Computed values

Nd2Ni2Al (Immm)
functional: r²SCAN
elastic tensor component C44: 20.3 GPa
elastic tensor component C55: 29.1 GPa
elastic tensor component C66: 39.4 GPa

Ti6MnSn2 (P-62m)
functional: r²SCAN
elastic tensor component C11: 181 GPa
elastic tensor component C12: 93.5 GPa
elastic tensor component C13: 71.2 GPa
elastic tensor component C33: 177 GPa
elastic tensor component C44: 75.9 GPa

Ga3SiCN3 (Pm)
functional: r²SCAN
elastic tensor component C46: 3.1 GPa

aluminum fluoride (AlF3) (Cmcm)
functional: r²SCAN
elastic tensor component C11: 192 GPa
elastic tensor component C12: 44.4 GPa
elastic tensor component C13: -23.2 GPa
elastic tensor component C22: 166 GPa
elastic tensor component C23: -44.5 GPa
elastic tensor component C33: 159 GPa

Y2CuSe (Cmcm)
functional: r²SCAN
elastic tensor component C11: 125 GPa
elastic tensor component C12: 31.9 GPa
elastic tensor component C13: 78.3 GPa
elastic tensor component C22: 140 GPa
elastic tensor component C23: 47.7 GPa
elastic tensor component C33: 118 GPa

LaBiO4 (I4_1/a)
functional: r²SCAN
remark: elastically unstable
elastic tensor component C11: 185 GPa
elastic tensor component C12: 113 GPa
elastic tensor component C13: 66.7 GPa
elastic tensor component C33: 158 GPa
elastic tensor component C44: 26.9 GPa
elastic tensor component C66: 19.5 GPa

Ni2VS4 (Imma)
functional: r²SCAN
elastic tensor component C11: 154 GPa
elastic tensor component C12: 45.5 GPa
elastic tensor component C13: 43.8 GPa
elastic tensor component C22: 162 GPa
elastic tensor component C23: 70.8 GPa
elastic tensor component C33: 145 GPa

NiAuZn2 (I4/mmm)
functional: r²SCAN
elastic tensor component C11: 186 GPa
elastic tensor component C12: 144 GPa
elastic tensor component C13: 134 GPa
elastic tensor component C33: 193 GPa
elastic tensor component C44: 60.6 GPa
elastic tensor component C66: 75.8 GPa

LaMgBi2 (P4/nmm)
functional: r²SCAN+rVV10
elastic tensor component C11: 85.8 GPa
elastic tensor component C12: 38.2 GPa
elastic tensor component C13: 33.3 GPa
elastic tensor component C33: 74.1 GPa
elastic tensor component C44: 26.1 GPa
elastic tensor component C66: 38.7 GPa

VNi6Al (P4/mmm)
functional: r²SCAN
elastic tensor component C11: 323 GPa
elastic tensor component C12: 170 GPa
elastic tensor component C13: 173 GPa
elastic tensor component C33: 318 GPa
elastic tensor component C44: 157 GPa
elastic tensor component C66: 157 GPa

SrIrF6·2H2O (P2_1/c)
functional: r²SCAN
elastic tensor component C11: 41.0 GPa
elastic tensor component C12: 15.6 GPa
elastic tensor component C13: 10.9 GPa
elastic tensor component C22: 38.3 GPa
elastic tensor component C23: 26.8 GPa
elastic tensor component C33: 39.7 GPa

Sc3Pt4Ge4 (Immm)
functional: r²SCAN
elastic tensor component C11: 240 GPa
elastic tensor component C12: 95.4 GPa
elastic tensor component C13: 103 GPa
elastic tensor component C22: 299 GPa
elastic tensor component C23: 106 GPa
elastic tensor component C33: 271 GPa